Within r2SCAN+U, NiSr$_{4}$O$_{5}$ (space group Pmmn) is found to have a unit cell volume of 316.4 Å³ and a number of formula units Z of 2.
RhTa (space group Cmcm) was studied in HSE, where its unit cell volume equals 127.7 Å³ and its number of atoms in the cell equals 8.
Cu$_{2}$Ba$_{3}$O$_{5}$ (space group Cmcm) was studied in r²SCAN, where its unit-cell volume (Z = 4) equals 670.4 Å³.
Mg$_{2}$BrCl$_{3}$ (space group C2/m) was studied in PBE+D3(BJ), where its unit cell volume equals 563.7 Å³, its number of atoms in the cell equals 24 and its volume per atom equals 23.49 Å³.